Computed values

Within DFT-r2SCAN, RhGe on top of InAs(110) is found to have an interface energy of 0.661 J/m².

Within DFT-r2SCAN, Rh$_{3}$GeB in P4/mbm is found to have an interband ε2 (3 eV) of 15 and an interband ε2 (5 eV) of 11.

Within r2SCAN+rVV10, Zr2AtBr5 in Amm2 is found to have an electron density of states mass of 2.6 m_e, an effective density of conduction states at 300 K of 1.1e+20 per cm³, a distance to the next conduction band of 0.21 eV, a hole mass of 0.27 m_e, a hole density of states mass of 2.2 m_e and an effective density of valence states at 300 K of 8.1e+19 per cm³.

InAgFr<sub>2</sub>Cl<sub>6</sub> in #225 was studied in r2SCAN+rVV10, where its nearest neighbours (In–Cl) equals 2.53 Å, its nearest neighbours (Ag–Cl) equals 2.71 Å and its nearest neighbours (Fr–Cl) equals 3.71 Å.

Within DFT-r2SCAN, V5Te4 in I4/m (at 3 GPa) (remark: doubtful) is found to have a magnetic moment of 0.93 μB/atom.

RbLiLa2Se4 in Cmcm was studied in r2SCAN+rVV10 (remark: without LO-TO splitting), where its highest zone-center phonon equals 394 cm-1.

Within HISS, a 2D slab of Sb$_{6}$SeTe$_{8}$ in C2/m (2 monolayers) is found to have an electron effective mass of 0.11 m_e.

Within DFT-r2SCAN, Zr2Ti3Co2 in C2/m is found to have a reflectance (450 nm) of 56 %, a reflectance (550 nm) of 56 %, a reflectance (633 nm) of 57 % and a reflectance (650 nm) of 59 %.

Within DFT-r2SCAN, FeGa$_{3}$ in P4$_{2}$/mnm is found to have a mean linear thermal expansion (100 K) of 4.9 ppm/K, a mean linear thermal expansion (200 K) of 7.9 ppm/K, a mean linear thermal expansion (300 K) of 8.8 ppm/K, a mean linear thermal expansion (400 K) of 9.1 ppm/K, a mean linear thermal expansion (500 K) of 9.3 ppm/K and a mean linear thermal expansion (700 K) of 9.5 ppm/K.

TiPt$_{6}$Sn in P4/mmm was studied in DFT-PBEsol, where its density equals 17.96 g/cm³, its energy above competing phases equals 11 meV/atom and its states at Fermi level equals 0.29 per eV per atom.

SrSb$_{3}$ in C2/m was studied in DFT-r2SCAN, where its computed band gap equals 0.00 eV.

Within r2SCAN+rVV10, USbSe in P4/nmm is found to have a density of 9.37 g/cm³.

FeNiP in P-62m (under +3.6% shear between [11-20] and [0001]) was studied in SevenNet-l3i5 (machine-learned potential) (remark: without LO-TO splitting), where its highest zone-center phonon equals 415 cm-1.

Within DFT-PBEsol, the (100) face of Ta$_{7}$Nb in I4/mmm (7.0 Å thin film) (remark: doubtful) is found to have a density of states within about 0.2 eV of the Fermi level of 1.215 states/eV per atom.

Ga$_{0.6}$Sn$_{0.4}$O$_{1.7}$ glass was studied in r2SCAN+rVV10 (remark: a learned potential made the glass), where its Cahill-Pohl minimum thermal conductivity at 300 K equals 1.0 W/(m K), its Cahill-Pohl minimum thermal conductivity at high temperature equals 1.2 W/(m K), its longitudinal speed of sound equals 5.46 km/s and its transverse speed of sound equals 2.81 km/s.

Within an estimate of Ce³⁺'s light (r2SCAN+U ΔSCF and a learned potential's force constants, scaled to measurement), Sr$_{2}$Ca(BO$_{3}$)$_{2}$ in C2/m is found to have an estimated energy of Ce³⁺'s 5d-4f emission of 2.22 eV.

an a-HfMgO$_{3}$/GaN gate stack was studied in r2SCAN with hybrid band edges (remark: a learned potential made the glass; this method failed a lab check: barrier for electrons), where its electron barrier equals 1.75 eV.

Within DFT (LDA), InSe in P6$_{3}$mc is found to have a volume of 28.3 Å³/atom.

Within DFT-PBEsol, Mn substituting for Pt in B20 PtAl in P213 (1 in 16) is found to have a lattice constant a of 4.869 Å, a mean distance from the doped site to its 7 nearest neighbours of 2.649 Å and a change in volume per atom of 0.064 %.

Within r2SCAN + spin-orbit coupling, Rb$_{3}$AgS$_{2}$ in R-3c is found to have a r2SCAN gap with the coupling of 2.56 eV.

Within DFT-r2SCAN, ZnBe3Se4 in P-43m is found to have a mean phonon frequency (Zn) of 166 cm-1, a mean phonon frequency (Be) of 451 cm-1 and a mean phonon frequency (Se) of 169 cm-1.

Ti$_{4}$Ni$_{2}$In$_{5}$ in P2/m was studied in DFT-r2SCAN, where its mean field temperature equals 178 K.

Within DFT-r2SCAN, Sc$_{4}$RhPd$_{2}$Zn in R-3m is found to have a field gradient Vzz (Rh) of 0.53 ×10²¹ V/m², a field gradient's asymmetry (Rh) of 0.00, a field gradient Vzz (Pd) of -0.76 ×10²¹ V/m², a field gradient's asymmetry (Pd) of 0.00, a quadrupole coupling size (Pd) of 12.2 MHz and a highest NQR line (Pd) of 3.65 MHz.

Holes in Sr3WO6 in P21/c was studied in HSE06 + spin-orbit coupling (remark: The holes are so heavy that they may hop rather than move in bands, which the calculation assumes), where its Seebeck coefficient at 300 K (doping 1e+18 per cm³) equals 774 μV/K, its Seebeck coefficient at 300 K (doping 1e+19 per cm³) equals 576 μV/K, its Seebeck coefficient at 300 K (doping 1e+20 per cm³) equals 377 μV/K and its Seebeck coefficient at 300 K (doping 1e+21 per cm³) equals 178 μV/K.

K3MnSc2S6 in C2/m was studied in DFT-r2SCAN, where its magnetic moment equals 0.00 μB/atom.

The (10-11) face of CaCo$_{2}$N$_{2}$ in P-3m1 was studied in DFT-r2SCAN, where its surface energy equals 1.04 J/m2.

Si on As's site next to Sn on Ga's site in zinc-blende GaAs in F-43m was studied in DFT-r2SCAN, where its lowest energy found relative to the nearest pair (charge 0, 4.7 Å apart) equals 0.27 eV.

ZrAgGa2 in P4/mmm (at 4.5 GPa) was studied in PET-OMAD-S (machine-learned potential), where its lowest optical phonon at the zone centre (negative if imaginary) equals 91.22 cm⁻¹.

Within DFT-r2SCAN, K$_{5}$NaH$_{6}$ in C2/m is found to have a distance to the next valence band of 0.00 eV.

MoIr$_{2}$ in P6/mmm was studied in DFT-r2SCAN, where its density of states within about 0.2 eV of the Fermi level equals 0.925 states/eV per atom and its mean Fermi velocity equals 5.390 10⁵ m/s.

Within r2SCAN+rVV10, Tl$_{4}$YNp$_{3}$S$_{8}$ in R-3m is found to have an electron mass (in the ab plane) of 0.75 m_e and an electron mass (along c) of 35 m_e.

Within r2SCAN+U with the gap of HSE06, with independent particles, PtPdNi<sub>2</sub>O<sub>6</sub> in #146 is found to have a film's extinction coefficient k at 248 nm of 1.46 and a film's refractive index n at 248 nm of 2.71.